Simulation summary

PBE linear response, Monte Carlo gives CaCo2As2 (I4/mmm, #139) (transition: Curie) a Curie temperature by linear response of 185 K.
r²SCAN linear response, Monte Carlo gives LaCu3Ni4O12 (Im-3) (transition: Curie) a Curie temperature by linear response of 424 K.